r2SCAN gives La₁₃Zn₂ (P1̄) a hull distance of 19 meV atom⁻¹, a cohesive energy of 3.68 eV atom⁻¹, a DOS at EF of 1.17 per eV per atom, a band value of the electronic specific heat coefficient of 41.5 mJ/(mol K²) and a ρ of 6.15 g/cm³.
r2SCAN predicts that Sr₈Ru₃N₈ (C2/m) has a hull distance of 10 meV atom⁻¹, a cohesive energy of 4.46 eV atom⁻¹, a DOS at EF of 0.50 per eV per atom, a band value of the electronic specific heat coefficient of 22.4 mJ/(mol K²) and a ρ of 5.04 g/cm³.